antiperovskite Ti3AlC
functional: DFT-LDA
volume of the conventional unit cell (5 atoms): 69.39 Å³

triclinic Cr2Mo2Te5 (No. 2)
functional: r2SCAN+rVV10
cell volume (72 atoms): 1799 Å³

orthorhombic SiH3Br (No. 36)
functional: rVV10
cell volume (20 atoms): 335.3 Å³

Zr5CN4 (P-6m2)
functional: vdW-DF-cx
unit cell volume (Z = 1): 124.5 Å³